DFT results

compound, symmetry, functional, remark, net magnetic moment per f.u. [μ_B]
SrRh2Sn2, P4/nmm, r2SCAN+rVV10, -, 0.00
MnCo₃B₄, P2₁/m, r²SCAN, -, 0.00
Cr7C3, Pnma, optB88-vdW, -, 0.00
MgBrF, Pmmn, r2SCAN+rVV10, -, 0.00
Rb₂MnS₂, Ibam, r2SCAN+rVV10, -, 0.00
RbCrSe₂, R3̄m, OFR2, -, 3.0
KWOsO₆, P312, SCAN, another spin order may be lower, 3.00
CrPt₆Cu, I4/mmm, LDA, another spin order may be lower, 2.07